Calculated properties

Within the study of a defect (r²SCAN, against HSE06's band edges, with one trapped carrier's self-interaction removed), a Mg<sub>Sc</sub> center in ScRhO<sub>3</sub> (Ibca, #73) is found to have a formation energy of the dopant with the Fermi level at midgap of -0.08 eV.